## a-Hf₀.₁₈₁₈Si₀.₁₈₁₈N₀.₁₈₁₈O₀.₄₅₄₅, yttrium on the hafnium site (Y_Hf), site average
HSE06 results
remark: this method missed its lab check in oxides; a learned potential made the glass
vertical (Franck–Condon) 0 → -1 transition level above the VBM: 1.99 eV
vertical transition level (0 → -1), depth below the conduction band minimum: 2.41 eV

## amorphous Si2N2O, Cu on Si's site, mean over sites
HSE06 results
remark: this method missed its lab check in oxides; a learned potential made the glass; only 3 of 6 sites gave a value
vertical (Franck–Condon) -1 → 0 transition level above the VBM: 0.40 eV
vertical transition level (-1 → 0), depth below the conduction band minimum: 4.45 eV

## a-Ge₀.₃₃₃₃O₀.₆₆₆₇, cobalt on the germanium site (Co_Ge), site average
HSE06 results
remark: this method missed its lab check; a learned potential made the glass
vertical (Franck–Condon) +1 → 0 transition level above the VBM: 2.10 eV
vertical transition level (+1 → 0), depth below the conduction band minimum: 3.12 eV
vertical (Franck–Condon) 0 → -1 transition level above the VBM: 3.51 eV
vertical transition level (0 → -1), depth below the conduction band minimum: 1.71 eV
vertical (Franck–Condon) -1 → 0 transition level above the VBM: 1.45 eV
vertical transition level (-1 → 0), depth below the conduction band minimum: 3.78 eV

## a-In₀.₁₄₂₉Ga₀.₁₄₂₉Zn₀.₁₄₂₉O₀.₅₇₁₄, niobium on the zinc site (Nb_Zn), site average
HSE06 results
remark: this method missed its lab check; a learned potential made the glass; only 1 of 6 sites gave a value
vertical (Franck–Condon) +2 → +3 transition level above the VBM: 0.94 eV
vertical transition level (+2 → +3), depth below the conduction band minimum: 1.84 eV

## a-Al₀.₂₅Si₀.₁₂₅O₀.₆₂₅, arsenic on the aluminum site (As_Al), site average
HSE06 results
remark: this method missed its lab check; a learned potential made the glass; HSE06 spreads holes too much in silica
vertical (Franck–Condon) +2 → +1 transition level above the VBM: 4.73 eV
vertical transition level (+2 → +1), depth below the conduction band minimum: 1.01 eV
vertical (Franck–Condon) +1 → 0 transition level above the VBM: 3.77 eV
vertical transition level (+1 → 0), depth below the conduction band minimum: 1.97 eV
vertical (Franck–Condon) 0 → +1 transition level above the VBM: 0.17 eV
vertical transition level (0 → +1), depth below the conduction band minimum: 5.63 eV

## a-Zr₀.₃₃₃₃O₀.₆₆₆₇, iron in an interstitial position (Feᵢ), site average
HSE06 results
remark: this method missed its lab check; a learned potential made the glass; only 2 of 6 sites gave a value
vertical (Franck–Condon) +3 → +4 transition level above the VBM: -0.57 eV
vertical transition level (+3 → +4), depth below the conduction band minimum: 5.76 eV

## a-Zr₀.₁₈₁₈Al₀.₁₈₁₈O₀.₆₃₆₄, missing oxygen atom (v_O), site average
HSE06 results
remark: this method missed its lab check; a learned potential made the glass
vertical (Franck–Condon) +1 → +2 transition level above the VBM: 2.46 eV
vertical transition level (+1 → +2), depth below the conduction band minimum: 2.81 eV
vertical (Franck–Condon) +1 → 0 transition level above the VBM: 5.06 eV
vertical transition level (+1 → 0), depth below the conduction band minimum: 0.22 eV
vertical (Franck–Condon) 0 → +1 transition level above the VBM: 2.78 eV
vertical transition level (0 → +1), depth below the conduction band minimum: 2.49 eV